Computed values

| Compound | Space group | System | Theory | Result |
|---|---|---|---|---|
| Ta5Si3(110)/RbCaF3(110) | - | - | r2SCAN+rVV10 | smallest cross-interface atomic separation 2.04 angstrom; interfacial dipole 1.42 eV |
| Mg4N2Te | No. 227 | - | r2SCAN+rVV10 | ρ 3.56 g/cm^3; energy relative to competing phases 137 meV atom⁻¹; atomisation energy per atom 3.61 eV/atom |
| CuLiCO3 | No. 14 | substitutional zinc impurity at the copper site (Zn_Cu) | r2SCAN with HSE06 band edges | zero-phonon line for electron capture in charge state +1 1.83 eV; relaxation energy for electron capture in charge state +1 1.01 eV; mean phonon energy of the q → q − 1 electron-capture transition with q = +1 64 meV; Huang–Rhys factor (lower bound) for electron capture in the +1 charge state 15.9; classical barrier for electron capture by multiphonon emission at a center of charge +1 0.17 eV; free-to-bound emission peak (radiative electron capture, initial q = +1) 0.82 eV |
| NpIn2PbBr8 | No. 10 | - | r2SCAN+rVV10 | total magnetic moment per atom 0.0 μB per atom |
| ScMn2Li3Se6 | No. 12 | - | r²SCAN | mean atomic volume 20 A^3/atom |
| Sn2AgKI6 | No. 146 | - | r2SCAN+rVV10 | V_zz(K) 0.22 ×10²¹ V/m²; K-site field-gradient asymmetry parameter 0.00; K quadrupolar coupling constant C_Q (absolute value) 0.317 MHz; frequency of the uppermost K NQR line 0.158 MHz; V_zz(Ag) -0.056 ×10²¹ V/m²; Ag-site field-gradient asymmetry parameter 0.00 |
| Nb(110)/orthorhombic SrZrO3(001) | - | - | r2SCAN+rVV10 | smallest cross-interface atomic separation 2.09 angstrom; interfacial dipole 2.09 eV |
| Tl2PdICl3 | Amm2 | - | r2SCAN + SOC | spin-splitting energy ΔE (VB) 0.00 meV; conduction-electron spin splitting 12 meV; CB spin-splitting coefficient α 0.10 eV Å |